We ran r2SCAN+D4 on Bi2SCl4 (I4/mcm) and found that its magnetic moment per formula unit is 0.00 μB.
We ran r²SCAN on ZrMn3Pd12 (P4/mmm) (remark: the magnetic order is undecided) and found that its magnetic moment per formula unit is 0.00 μB.
We ran rev-vdW-DF2 on IrPSe (P213) and found that its magnetic moment per formula unit is 0.00 μB.
We ran r²SCAN on La3MgZn2 (P4/mmm) and found that its magnetic moment per formula unit is 0.00 μB.
We ran r2SCAN+U on YCoMnO5 (P-1) and found that its magnetic moment per formula unit is 7.00 μB.
We ran r²SCAN on samarium(III) oxyiodide (P4/nmm) (remark: 4f moments left out) and found that its magnetic moment per formula unit is 0.00 μB.
We ran r²SCAN on LaNiIO6 (P312) and found that its magnetic moment per formula unit is 0.00 μB.
We ran r2SCAN+U on potassium trifluoroferrate(II) (Ibam) and found that its magnetic moment per formula unit is 0.00 μB.